When BaSrUCoO6 (F-43m) is calculated with GGA-PBEsol (remark: doubtful), the volume of the conventional unit cell (40 atoms) is 551.6 Å³ and the volume per atom is 13.79 Å³.
We ran r²SCAN on defect pyrochlore TlNbO3 and found that its volume of the unit cell (Z = 16) is 1216 Å³ and its volume per atom is 15.20 Å³.
We ran r²SCAN on K2LiGa3F12 (R-3m) and found that its unit cell volume (hexagonal axes) is 769.5 Å³, its number of atoms in the cell is 54 and its volume per atom is 14.25 Å³.
When defect chalcopyrite HgIn2Te4 is calculated with HSEsol, the conventional cell volume (Z = 2) is 482.0 Å³ and the volume per atom is 34.43 Å³.
When K2TeBr4 (I4/mmm) is calculated with PET-MAD-S 1.6 (machine-learned potential), the unit cell volume is 505.3 Å³ and the number of formula units Z is 2.
We ran GGA-PBE on WSb2 (Fdd2) and found that its volume of the conventional unit cell (48 atoms) is 1133 Å³.
When Ag4In3SnSb4 (Pm) is calculated with GGA-PBEsol, the volume of the unit cell (Z = 1) is 274.7 Å³.
We ran r²SCAN on fully lithiated graphite (LiC6) and found that its conventional cell volume is 59.15 Å³ and its number of formula units Z is 1.
We ran SevenNet-l3i5 (machine-learned potential) on MnPd (Pm-3m) and found that its cell volume (Z = 1) is 30.59 Å³.
When Al4Ga2SbAs5 (R3) is calculated with GGA-PBEsol, the unit-cell volume (hexagonal axes) is 854.6 Å³ and the number of formula units Z is 3.
When WN (P63/mmc) is calculated with r²SCAN, the unit cell volume (8 atoms) is 80.86 Å³ and the volume per atom is 10.11 Å³.
When ScTi9N9 (P-1) is calculated with r²SCAN, the conventional cell volume (Z = 1) is 192.5 Å³ and the volume per atom is 10.13 Å³.
We ran r²SCAN on NH4(HF)2F (Imm2) and found that its unit cell volume is 170.6 Å³ and its number of atoms in the cell is 20.
When NaPb3PmO5 (P21/m) is calculated with r²SCAN, the unit cell volume (80 atoms) is 1574 Å³ and the volume per atom is 19.68 Å³.
When Li2HgPd2O4 (C2/m) is calculated with r²SCAN, the cell volume is 228.8 Å³ and the number of atoms in the cell is 18.
When CaRhSi5 (P4/mmm) is calculated with LDA, the volume of the unit cell (Z = 1) is 112.5 Å³.
We ran r²SCAN on Mn5ZnGa4 (P-1) and found that its cell volume is 141.3 Å³ and its number of formula units Z is 1.
We ran r²SCAN on Ba2AuO2I (R-3m) and found that its unit-cell volume (hexagonal axes) is 519.2 Å³ and its number of atoms in the cell is 18.
When Na4TeO5 (I4) is calculated with GGA-PBEsol, the unit-cell volume is 257.5 Å³ and the number of formula units Z is 2.
We ran r²SCAN on ScTi2N2 (R-3m) and found that its unit cell volume (hexagonal axes) is 179.7 Å³ and its number of atoms in the cell is 15.
We ran r²SCAN on IrCoCu2Al6 (P3m1) and found that its cell volume is 145.7 Å³ and its number of atoms in the cell is 10.
We ran r2SCAN+rVV10 on RbAlTe2 (I4/mcm) and found that its conventional cell volume (16 atoms) is 539.0 Å³.
We ran HSE on WTaMoNi5 (Cm) and found that its unit-cell volume (16 atoms) is 201.2 Å³ and its volume per atom is 12.58 Å³.
We ran r2SCAN+U on HgGa2CrCl8 (P-4) and found that its volume of the unit cell (12 atoms) is 354.4 Å³.